{"formula": "BL SnSb2Te4", "xc": "r2SCAN+rVV10", "remark": "this method failed a lab check: work of separation", "reversible work of separation per unit interface area [J/m²]": 0.328}
{"formula": "Rb2BiPuSe4", "sg": "P2/m", "xc": "r2SCAN+rVV10", "Pu-projected spin moment magnitude from a calculation with spin-orbit coupling [Bohr magnetons]": 4.65}
{"formula": "double perovskite LiLa2NbO6", "case": "-2.4% (001) biaxial strain", "xc": "PBEsol", "energy difference ΔE with respect to the unstrained lattice [meV per atom]": 7.989, "average in-plane stress (tensile positive) [GPa]": -4.241}
{"formula": "PtGeSe3", "sg": "C2/m", "xc": "r2SCAN+rVV10", "formation energy [eV atom⁻¹]": -0.34}
{"formula": "Sn3HfO8", "sg": "C222", "case": "on the lattice of Sn3GeO8", "xc": "vdW-DF2", "remark": "doubtful", "harmonic mean of the directional hole effective masses [m0]": 3.550}
{"formula": "MgZnO2", "sg": "R-3m", "case": "Li substitutional on Zn", "xc": "r2SCAN with HSE06 band edges", "remark": "further charges may be stable", "N_unpaired (q = 0)": 1, "N_unpaired (q = -1)": 0.00}
{"formula": "Ga2B2AsPSb2", "sg": "C2", "xc": "PBEsol", "formation energy [eV atom⁻¹]": 0.06}
{"formula": "ScHfNi", "sg": "P4/nmm", "xc": "PBEsol", "electronic density of states near the Fermi level (within about 0.2 eV) [states/eV per atom]": 0.912, "arithmetic mean of the Voigt and Reuss shear moduli [GPa]": 37.83, "aggregate Young's modulus Y (VRH) [GPa]": 100.8, "second-order elastic constant C11 [GPa]": 150.9, "second-order elastic constant C12 [GPa]": 60.00, "second-order elastic constant C13 [GPa]": 79.58}
{"formula": "Ba4AgSb3O12", "sg": "Im-3m", "xc": "r2SCAN", "r2SCAN E_g w/o SOC [eV]": 0.42}
{"formula": "CsAgH2I4", "sg": "I422", "xc": "r2SCAN", "D_calc [g/cc]": 4.521, "average nearest-neighbor distance [Å]": 2.352, "a [Å]": 8.078, "c [Å]": 8.447, "average nearest-neighbor distance at the 8-coordinate Ag site [Å]": 3.675}
{"formula": "Cs4FeO3", "sg": "P-1", "xc": "r2SCAN+U+rVV10", "m_e* (DOS) [m0]": 0.49, "effective conduction band density of states (300 K) [cm⁻³]": 8.6e+18, "separation between the lowest conduction band and the next one of the same spin [eV]": 0.29, "m_h* [m0]": 31, "hole density-of-states effective mass [m0]": 15, "effective density of states in the valence band at room temperature [cm⁻³]": 1.5e+21}
{"formula": "Sb4Se3S3", "sg": "Pmc21", "case": "Sn on Sb's site, site 2b at 0.5 0.42 0.94, in the growth that favours it most", "xc": "r2SCAN+rVV10 with HSE06 band edges", "remark": "further charges may be stable", "formation energy (charge +1, Fermi level at VBM) [eV]": 0.10, "formation energy (charge 0, Fermi level at VBM) [eV]": 0.62, "formation energy (charge -1, Fermi level at VBM) [eV]": 1.09}
{"formula": "Na2MgRhO4", "sg": "P2/m", "xc": "r2SCAN", "DOS at the Fermi level [per eV per atom]": 0.41}
{"formula": "SrSiO3", "sg": "Pm-3m", "case": "Zr substitutional on Sr, site fraction 1/8", "xc": "r2SCAN-L", "remark": "doubtful: the moment doesn't fit the electron count, so bands are partly filled on this k-mesh", "net μ_spin per cell [Bohr magnetons]": 1.481, "maximum spin magnetic moment on a single atom [Bohr magnetons]": 1.095}
{"formula": "NaAuPo", "sg": "Pnma", "xc": "r2SCAN+rVV10", "NN Au–Po separation [Å]": 2.74, "NN Na–Au separation [Å]": 3.15}
{"formula": "Si(100) (Fd-3m) on top of BaSnO3(100) (Pm-3m)", "xc": "r2SCAN+rVV10 with HSE06 band edges", "valence band offset E_v(Si) − E_v(BaSnO3) [eV]": 2.79, "conduction band offset E_c(Si) − E_c(BaSnO3) [eV]": 1.32}
{"formula": "NaLi2BrI2", "sg": "I4/mmm", "xc": "PBEsol", "direction-averaged optical dielectric constant": 3.821, "n_avg (long-wavelength limit, mean over directions)": 1.955, "birefringence Δn (n_e − n_o)": -0.022}
{"formula": "Mg2SnSiAs4", "sg": "I-4", "xc": "GW (G₀W₀@r2SCAN)", "theoretical minimum direct energy gap [eV]": 2.12, "quasiparticle residue at the top of the valence band": 0.77, "renormalisation factor Z at the conduction-band minimum": 0.78, "theoretical band-gap energy (incl. SOC) [eV]": 2.05, "theoretical smallest direct gap including spin–orbit coupling (SOC) [eV]": 2.05}
{"formula": "KNaAgPS4", "sg": "I-4", "xc": "r2SCAN", "cell volume per atom [Å^3/atom]": 23.7}
{"formula": "PtV on amorphous ZrO2", "xc": "r2SCAN with HSE06 band edges", "remark": "a learned potential made the glass; doubtful", "p-SBH [eV]": 3.606}
{"formula": "InRuI6", "sg": "C2", "xc": "r2SCAN+rVV10", "average electron effective mass [m0]": 3.40}
{"formula": "Zr2Co3", "sg": "Immm", "xc": "r2SCAN", "minimum Co–Co interatomic distance [Å]": 2.31, "NN Zr–Co separation [Å]": 2.71}
{"formula": "Er4Ni13C4", "sg": "Cmmm", "xc": "r2SCAN", "DOS at the Fermi level [per eV per atom]": 0.47}
{"formula": "ScCr2B6", "sg": "P6/mmm", "xc": "r2SCAN + spin-orbit coupling", "magnetocrystalline anisotropy constant [MJ/m³]": -0.39, "magnetocrystalline anisotropy (MCA) [meV per magnetic atom]": -0.093, "spin-only magnetisation [T]": 0.52}
{"formula": "SiTe", "sg": "Cmc21", "xc": "phonons at Γ and the response to a field (r2SCAN+rVV10)", "low-frequency dielectric constant used as input to AMSET": 13.0, "effective polar optical phonon energy ħω_po [meV]": 14}
{"formula": "KNaSnS2", "sg": "C2/m", "xc": "r2SCAN+rVV10", "conduction-band effective mass along b [m0]": 0.28, "conduction-band effective mass at 14° from the c axis [m0]": 1.4, "electron mass in a direction 14° away from the perpendicular to the b–c plane [m0]": 2.5}
{"formula": "Na3Pd20P6(111) surface", "sg": "Fm-3m", "xc": "the study of adsorption in HSE06+D4 (starting from r2SCAN's structures)", "E_ads(H) from HSE06+D4 [eV]": -0.69, "E_ads(S) from HSE06+D4 [eV]": -1.70, "E_ads(H) − E_ads(S) (HSE06+D4) [eV]": 1.01}
{"formula": "VF4", "sg": "P21/c", "case": "at 300 K", "xc": "r2SCAN+U+rVV10", "100 × F_cubic/F_harmonic at classical thermal displacements": 18, "percent of heat-carrying phonon scattering due to four-phonon processes": 27, "wave-like tunneling share of κ_L in percent": 18}
{"formula": "orthorhombic Al2Mo3O12", "case": "Si substitutional on Al", "xc": "r2SCAN with HSE06 band edges", "remark": "further charges may be stable", "N_unpaired (q = +1)": 0.00, "N_unpaired (q = 0)": 1}
{"formula": "ZrTiNi2Ge4", "sg": "P4mm", "case": "external pressure of 15 GPa", "xc": "PBEsol", "lowest zone-centre optic mode frequency (negative when imaginary) [cm^-1]": 113.9}
{"formula": "RbMgZnF6", "sg": "Imma", "xc": "r2SCAN", "formation energy [eV atom⁻¹]": -2.83}
{"formula": "Al6Si5", "sg": "R-3c", "case": "external pressure of 15 GPa", "xc": "r2SCAN", "harmonic mean of the directional hole effective masses [m0]": 0.351}